Simulation summary

* tetragonal Ta$_5$Si$_3$, silicon 2p core state, reference: silicon, in space group 227: r2SCAN meta-GGA Fermi-level-referenced binding energy (BE) 98.79 eV, XPS chemical shift 0.00 eV, initial-state contribution to the core-level shift 0.16 eV, final-state part of the XPS binding energy shift -0.15 eV
* rhombohedral Ca$_5$Al$_2$ intermetallic (#166): r2SCAN meta-GGA volume 32.2 Å3/atom
* orthorhombic ScLa$_2$SbO$_7$ (#74): r2SCAN meta-GGA principal component of the electric field gradient at the scandium site 3.21 ×10²¹ V/m², asymmetry parameter of the electric field gradient at Sc 0.95, Sc quadrupolar coupling constant C$_Q$ (absolute value) 17.1 MHz, frequency of the uppermost Sc NQR line 3.30 MHz, principal component of the electric field gradient at the antimony site 12.1 ×10²¹ V/m², asymmetry parameter of the electric field gradient at Sb 0.26
* tetragonal ordered CaNi$_2$Sn$_{1.5}$Ge$_{0.5}$ (#115): r2SCAN meta-GGA hyperbolic bandwidth 0.00 eV, average interband dielectric loss factor ε″ over the 800–2500 nm band 38
* cubic calcium selenide CaSe$_2$ (#205): HSE06 hybrid DFT theoretical bandgap energy 3.10 eV
* hexagonal Co2Ge (P63/mmc), (0001) surface: r2SCAN meta-GGA (remark: perhaps lowered by a distortion) surface formation energy 1.24 J m-2
* CuInHfTe3 (P21/m): r2SCAN+rVV10 shifted to the HSE06 gap theoretical optical absorption onset relative to E$_g$ 0.26 eV, direct optical absorption onset E$_{onset}$ at 10 μm⁻¹ 0.93 eV, α at 589 nm (direct transitions only) 27 per μm, ideal solar cell efficiency for a 0.5 μm thick absorber with direct absorption only 9.5 %
* tetragonal BaSrCa$_2$Ni intermetallic (#123): r2SCAN meta-GGA plasma frequency 2.91 eV, v$_F$,rms 4.34 ×10⁵ m/s, ρλ 26.5 ×10⁻¹⁶ Ω m²